Computed values

crystal; space group; case; method; result; measured
AgAlS2; R-3m, No. 166; -; r2SCAN+rVV10; "calculated density 4.81 g/cm³; E_hull (compound itself excluded from the hull) 80 meV/atom; E_coh 4.08 eV atom⁻¹"; AgAlS2 (chalcopyrite, I-42d): density = 3.94 g/cm³
CrIr2O6; P42/mnm; -; r2SCAN+U; "calculated density 9.49 g/cm³; total density of states (TDOS) at E_F 0.236 per eV per atom"; -
KAlF3; Fm-3m; -; r2SCAN meta-GGA; "calculated density 2.64 g/cm³; E_hull (compound itself excluded from the hull) 342 meV/atom; E_coh 4.41 eV atom⁻¹"; -
tetragonal I6Rb2Te; -; -; r2SCAN+rVV10; "calculated density 4.59 g/cm³; E_hull (compound itself excluded from the hull) -55 meV/atom; E_coh 2.32 eV atom⁻¹"; -
SrNiF4; Cmc21; -; r2SCAN meta-GGA; "calculated density 4.62 g/cm³; E_hull (compound itself excluded from the hull) 12 meV/atom; E_coh 4.90 eV atom⁻¹"; -
Ca2INaO6; P21/c, No. 14; -; r2SCAN meta-GGA; "calculated density 4.27 g/cm³; E_coh 4.34 eV atom⁻¹"; -
Ag2Ba9S8; R-3m; -; DFT (PBE); "calculated density 4.52 g/cm³; E_hull (compound itself excluded from the hull) 25 meV/atom; E_coh 4.26 eV atom⁻¹"; -
CsSbTe2; R-3m; -; r2SCAN+rVV10; "calculated density 5.45 g/cm³; E_hull (compound itself excluded from the hull) 22 meV/atom; E_coh 2.77 eV atom⁻¹"; -
HgPdV6; Pm-3, No. 200; -; r2SCAN meta-GGA; "calculated density 8.69 g/cm³; E_hull (compound itself excluded from the hull) 105 meV/atom; E_coh 4.07 eV atom⁻¹; total density of states (TDOS) at E_F 1.15 per eV per atom"; -
ZnCN2; R3m; -; r2SCAN meta-GGA; "calculated density 3.24 g/cm³; E_hull (compound itself excluded from the hull) 7 meV/atom; E_coh 4.81 eV atom⁻¹"; -
Na2Sn3O7; C2/m; -; r2SCAN+rVV10; "calculated density 5.10 g/cm³; E_hull (compound itself excluded from the hull) 108 meV/atom; E_coh 4.58 eV atom⁻¹"; -
BiI3Sr3; Pm-3m, No. 221; -; r2SCAN meta-GGA; "calculated density 4.65 g/cm³; E_coh 3.34 eV atom⁻¹"; -
B2H6; Cmce, No. 64; -; r2SCAN+D4; "calculated density 0.60 g/cm³; E_hull (compound itself excluded from the hull) 12 meV/atom"; B2H6 (phase not stated): density = 0.577 g/cm³ (90 K)
CaH2S2; P-3m1, No. 164; -; r2SCAN meta-GGA; calculated density 1.79 g/cm³; -
BBeO4Y; I-4, No. 82; -; r2SCAN meta-GGA; "calculated density 4.29 g/cm³; E_hull (compound itself excluded from the hull) 122 meV/atom; E_coh 6.78 eV atom⁻¹"; -
BF5H2Zn2; Cm, No. 8; -; r2SCAN meta-GGA; "calculated density 3.29 g/cm³; E_hull (compound itself excluded from the hull) 40 meV/atom; E_coh 3.78 eV atom⁻¹"; -
LiW2N4H3; P3m1; -; vdW-DF3-opt2; "calculated density 8.41 g/cm³; E_hull (compound itself excluded from the hull) 0 meV/atom"; -
LiAuPo; P63/mmc; -; r2SCAN+rVV10; "calculated density 9.13 g/cm³; E_hull (compound itself excluded from the hull) 202 meV/atom; E_coh 2.92 eV atom⁻¹; total density of states (TDOS) at E_F 0.05 per eV per atom"; -
K3Ag3As2; R-3m; -; r2SCAN+rVV10; "calculated density 4.56 g/cm³; E_hull (compound itself excluded from the hull) -31 meV/atom; E_coh 2.72 eV atom⁻¹"; -
Ba2InGaO5; Imma; -; r2SCAN meta-GGA; "calculated density 6.33 g/cm³; E_hull (compound itself excluded from the hull) -27 meV/atom; E_coh 5.09 eV atom⁻¹"; -
perovskite LaO3Pd; -; -; DFT (PBE); "calculated density 7.32 g/cm³; E_hull (compound itself excluded from the hull) 49 meV/atom; E_coh 5.39 eV atom⁻¹; total density of states (TDOS) at E_F 0.41 per eV per atom"; -
α-Sn; Fd-3m, No. 227; -1% (001) biaxial strain; DFT (PBEsol); "calculated density 5.718 g/cm³; mean nearest-neighbour (NN) spacing 2.819 angstrom; minimum distance from Sn to its nearest neighbors 2.819 angstrom; longest center-to-vertex distance in the Sn coordination polyhedron 2.819 angstrom"; unstrained Sn (grey, diamond, Fd-3m): density = 5.75 g/cm³ (298 K)
Sb2Se2Te; R3m, No. 160; -; rev-vdW-DF2; "calculated density 6.09 g/cm³; E_hull (compound itself excluded from the hull) -4 meV/atom"; -
CdRh; Pm-3m, No. 221; -; r2SCAN meta-GGA; "calculated density 10.98 g/cm³; E_hull (compound itself excluded from the hull) 36 meV/atom; E_coh 3.37 eV atom⁻¹; total density of states (TDOS) at E_F 0.60 per eV per atom"; -